{"formula": "SiGeO4", "sg": "Cmmm", "xc": "DFT-PBEsol", "unit cell volume [Å³]": 103.5, "number of formula units Z": 2}
{"formula": "CrMnAlC", "sg": "P-3m1", "xc": "DFT-r2SCAN", "unit cell volume [Å³]": 88.48, "number of atoms in the cell": 8}
{"formula": "Ti2Al", "sg": "I4/mcm", "xc": "DFT-HSE06", "unit cell volume (12 atoms) [Å³]": 203.1}
{"formula": "LiSc3Au4", "sg": "Im-3m", "xc": "DFT-PBEsol", "volume of the conventional unit cell (Z = 2) [Å³]": 289.9}
{"formula": "TaNbTe", "sg": "P4mm", "xc": "HSE06+D3(BJ)", "volume of the conventional unit cell (Z = 2) [Å³]": 118.3}
{"formula": "PrCd2", "sg": "P6/mmm", "xc": "DFT-r2SCAN", "remark": "doubtful: it relaxed to a cell whose proportions differ from the given one's by over 8%", "unit cell volume (Z = 1) [Å³]": 77.44, "volume per atom [Å³]": 25.81}
{"formula": "PdAu4Ag3", "sg": "I4/mmm", "xc": "PET-OMat-S (machine-learned potential)", "volume of the conventional unit cell (16 atoms) [Å³]": 279.3}
{"formula": "Ca2BiF", "sg": "P2_1/c", "xc": "r2SCAN+rVV10", "unit-cell volume (Z = 4) [Å³]": 415.0}